Calculated properties

According to r²SCAN+rVV10, melt-quenched amorphous aluminum silicon calcium oxynitride (Al0.67Si0.21Ca0.12O1.048N0.331) (remark: a learned potential made the glass) has a mass density ρ_m of 3.002 g/cc, a Young's modulus of 142.314 GPa, a mean number of nearest neighbours around a cation of 4.536, a bond length (mean) of 1.905 Å and an energy of formation from the elements of -2.694 eV/atom.
According to r²SCAN+U, CaMn2O4 (Pbcm, #57) has an electric field gradient (EFG) V_zz at calcium nuclei of 2.17 ×10²¹ V/m², an asymmetry parameter of the electric field gradient at Ca of 0.46, a magnitude of e²qQ/h at the Ca site of 2.14 MHz, a highest-frequency Ca NQR line of 0.449 MHz, an electric field gradient (EFG) V_zz at manganese nuclei of 4.16 ×10²¹ V/m² and an asymmetry parameter of the electric field gradient at Mn of 0.69.
According to DFT-r2SCAN, ZrIr6Al5 (Cmmm, #65) has a real part of the dielectric function at 633 nm of 4.5 and an imaginary permittivity ε″ at 633 nm of 13.
According to HSE06 + spin-orbit coupling, the junction between In0.3125Ga0.6875As0.75Sb0.25 and In0.375Al0.375Ga0.25As, pseudomorphic on InP(001) has a conduction band lineup (In0.375Al0.375Ga0.25As measured from In0.3125Ga0.6875As0.75Sb0.25) of 0.255 eV, a valence band lineup (In0.3125Ga0.6875As0.75Sb0.25 measured from In0.375Al0.375Ga0.25As) of 0.421 eV, a calculated band gap of In0.3125Ga0.6875As0.75Sb0.25 of 0.495 eV and a calculated band gap of In0.375Al0.375Ga0.25As of 1.17 eV.
At the DFT-r2SCAN level, TaAu (P4/mmm, #123) (3 + 3 superlattice) shows a c-axis resistivity–mean free path product of 23.39 10⁻¹⁶ Ω m².
According to DFT-r2SCAN, CaCe2S2F4 (I4/mmm, #139) has an electron effective mass of 0.57 m_e.
According to DD-RSH-CAM, O vacancy in Lu2ZrO5 (Cmcm) (site 8f at 0 0.05 0.62) has a transition level ε(−1/−2) measured from the VBM of 7.33 eV and a transition level ε(−1/−2) measured down from the CBM of 0.03 eV.
At the r²SCAN+rVV10 level, C2H5IN6PbS (P21/c) shows a hole eff. mass (b direction) of 2.4 m_e, a hole effective mass at 2° from the c* axis of 3.0 m_e and a hole effective mass at 2° from the a axis of 9.9 m_e.
At the PET-OMAD-S (machine-learned potential) level, Hf2Zr3NbN6 (P-6m2, #187) shows a frequency of the lowest Γ-point optical mode (negative values denote imaginary frequencies) of 66.73 cm^-1.
At the DFT-HSE06 level, Sc3Si5(11-20)/Si(001), O interstitial at the interface (1.12×10¹⁴ per cm²) (remark: another sort of site lies lower; this method puts another site lower; an idealized interface; the same calculation in r2SCAN failed its lab check) shows an energy of segregation from the silicon interior to the interface of -1.45 eV, an interfacial segregation energy relative to bulk Sc3Si5 of -1.08 eV, an impurity energy in bulk Sc3Si5 relative to bulk silicon of -0.37 eV and a change in the conduction-band Schottky barrier with dopant segregation (doped − undoped) of -0.02 eV.
According to r²SCAN+rVV10, Ag4Sb3Te8 (C2/m, #12) has a calculated energy gap of 0.0 eV.
At the DFT-r2SCAN level, a neutral Co-on-Ni antisite in Zr4CoNi (I422) (24-atom cell, from the pure elements) shows an energy of formation of 0.4 eV.
At the DFT-r2SCAN level, Ni5Ag3 (Fmmm) (-1.2% uniaxial strain along [100]) shows a lattice parameter along the a axis of 5.265 Å, a b-axis lattice constant of 7.399 Å, a cell parameter along the c axis of 10.71 Å, a mass per unit volume of 9.824 g/cc, an average nearest-neighbor distance of 2.535 Å and a minimum first-shell distance around Ni of 2.474 Å.
At the DFT-PBEsol level, a (100)-oriented surface of Zr6AuAg (I4/mmm, #139) (9.0 Å film) shows an electronic DOS in a window of about ±0.2 eV centered on the Fermi energy of 1.296 states/eV per atom.
At the r²SCAN with HSE06 band edges level, In on a HfSiO4 substrate (remark: a learned potential made the glass; doubtful) shows a p-type barrier height of 4.541 eV.
According to r²SCAN+rVV10, Ta7TeS13 (R3, #146) (remark: the magnetic order is undecided) has a largest atom-resolved magnetic moment of 0.30 Bohr magnetons, a μ_0M_s of 0.13 T, a magnitude of the spin polarisation of the Fermi-level density of states of 49 % and an energy gain of the FM state over the most stable alternative spin configuration of 0.0 meV per magnetic atom.